First-principles data

1. Zr6ScGa2N3 in C2/m: DFT-PBEsol electronic density of states near the Fermi level (within about 0.4 eV) 0.747 states/eV per atom
2. C8H6CrO3 in P21/c, No. 14: r²SCAN+rVV10 electron effective mass for density of states calculations 10 m_e, N_C (300 K) 8.4e+20 cm^-3, energy distance from the lowest conduction band to the next 0.00 eV, valence-band hole effective mass 29 m_e, density-of-states mass m_d* for holes 16 m_e, VB effective density of states at 300 K 1.6e+21 cm^-3
3. Ba2Pd2Zn3 in C2/m, No. 12: DFT-r2SCAN maximum ρλ over the transport axes 26.8 ×10⁻¹⁶ Ω m²
4. LuOsB4 in Pbam: DFT-r2SCAN C44 166 GPa, C55 178 GPa, C66 232 GPa
5. Si3Ge (112) (P-4m2) [diamond structure (110)] covered by Mo2GaC (0001) (P63/mmc): r²SCAN+rVV10 shortest interatomic distance across the interface 2.46 Å, interface dipole (ID) -0.04 eV
6. In in place of Si at the interface of NiSi(001) on Si(001), 0.56×10¹⁴ per cm²: DFT-r2SCAN (remark: the contact is strongly strained; an idealized interface; this method failed its lab check) interface segregation energy E_seg with respect to bulk Si -1.55 eV, segregation energy from bulk NiSi -0.95 eV
7. BeCdSi2P4 in I-4, at 600 K: DFT-r2SCAN lattice contribution to the thermal conductivity along a within one grain of size 100 nm 4.9 W/m·K, κ_L along b in a single 100 nm grain 4.9 W/m·K, c-axis lattice thermal conductivity of a single 100 nm grain 4.2 W/m·K
8. ordered Cs0.5K0.5TlF2 in P2/m, No. 10: DFT-r2SCAN mean atomic volume 22.4 Å³ per atom
9. Cu3Ga3Te4Se2 in C2, No. 5: r²SCAN+rVV10 ⟨V_Bader⟩(Cu) 16.3 Å³, ⟨V_Bader⟩(Ga) 16.9 Å³, ⟨V_Bader⟩(Te) 35.5 Å³, ⟨V_Bader⟩(Se) 29.4 Å³
10. F-43m BeTe(110) on F-43m GaP(110): r²SCAN+rVV10 valence band discontinuity ΔE_v (positive if higher in BeTe) 0.40 eV
11. Pd5Al2 in Ibam, No. 72: DFT-r2SCAN CIELAB lightness L* 79, color coordinate a* 0.00, b* 2, chroma C* 2
12. Ni12Pt3Zn in P4/mmm, No. 123: DFT-r2SCAN size of the spin moment per platinum atom with spin-orbit interaction included 0.37 μ_B, net μ_spin (SOC) 9.97 μB per formula unit